First-principles data

We ran r2SCAN on Ca₃CeNp₂P₆ [C2/m, monoclinic] and found that its unit-cell volume (Z = 2) is 582.2 Å³.

We ran r2SCAN+rVV10 on KAgY₂Br₈ [P2/m, monoclinic] and found that its unit-cell volume (Z = 1) is 392.2 Å³.

We ran r2SCAN on In₂SnAs [P6₃/mmc, hexagonal] and found that its conventional cell volume (8 atoms) is 206.3 Å³ and its volume per atom is 25.78 Å³.

When Tl₂ThTe₃ [C2/m, monoclinic] is calculated with r2SCAN+rVV10, the unit-cell volume is 885.1 Å³ and the number of atoms in the cell is 24.

We ran PET-OMat-S (machine-learned potential) on FeAs₄ [C2/c, monoclinic] and found that its unit cell volume (Z = 8) is 740.4 Å³.

When Ag3Al [P63/mmc] is calculated with HSE06, the volume of the conventional unit cell is 135.9 Å³ and the number of atoms in the cell is 8.

We ran r2SCAN on WIr3O8 [P2/m] and found that its cell volume V (Z = 1) is 131.7 Å³ and its volume per atom is 10.97 Å³.

When BaSm₂Ti₄O₁₂ [Pm, monoclinic] is calculated with RPBE, the unit-cell volume (171 atoms) is 2237 Å³ and the volume per atom is 13.08 Å³.

When Ag₃PSe₄ [P4̄3m, cubic] is calculated with PBEsol, the cell volume is 194.7 Å³, the number of atoms in the cell is 8 and the volume per atom is 24.34 Å³.

We ran PBEsol on GaAlBAs₃ [P3m1, trigonal] and found that its conventional cell volume (Z = 1) is 118.2 Å³ and its volume per atom is 19.70 Å³.

We ran r2SCAN+rVV10 on Sr₂TiSiO₆ [P2₁/c, monoclinic] and found that its unit cell volume is 534.0 Å³ and its number of atoms in the cell is 40.

We ran r2SCAN+U on Mg₂MnF₆ [P4₂/mnm, tetragonal] and found that its cell volume (18 atoms) is 209.0 Å³.

When K₄CdP₂ [R3̄m, rhombohedral] is calculated with PBEsol, the unit-cell volume (hexagonal axes) is 737.5 Å³ and the number of atoms in the cell is 21.

We ran LDA on ReNiSn [F-43m] (remark: doubtful) and found that its cell volume V (Z = 4) is 195.3 Å³.

We ran r2SCAN+SOC on Ti₄CN [I4̄m2, tetragonal] and found that its cell volume (Z = 2) is 155.5 Å³.

We ran r2SCAN+rVV10 on As₃TeSe₂ [P3̄m1, trigonal] and found that its volume of the conventional unit cell is 291.0 Å³ and its number of formula units Z is 2.

We ran HSE06+D3 on KAuTe [P6₃/mmc, hexagonal] and found that its volume of the conventional unit cell (6 atoms) is 171.9 Å³.

We ran r2SCAN on Hf3WCN3 [P4mm] and found that its unit-cell volume is 91.22 Å³ and its number of atoms in the cell is 8.

When Sr₂Ag₄In₃ [Cmce, orthorhombic] is calculated with r2SCAN, the unit cell volume is 881.3 Å³ and the number of formula units Z is 4.

When CaMg2As2 [P-3m1] is calculated with r2SCAN, the unit cell volume (5 atoms) is 116.6 Å³.

We ran HSE06 on β-RbCrCl₃ and found that its cell volume (20 atoms) is 568.1 Å³ and its volume per atom is 28.41 Å³.

When V₃Ag [Pm3̄m, cubic] is calculated with LDA, the unit-cell volume (4 atoms) is 54.30 Å³.

When Sr₂WO₅ [P2₁/c, monoclinic] is calculated with r2SCAN, the unit cell volume is 881.9 Å³ and the number of formula units Z is 8.

We ran r2SCAN on CdPbF₆ [R3̄, rhombohedral] and found that its unit-cell volume (hexagonal axes) is 374.6 Å³ and its number of formula units Z is 3.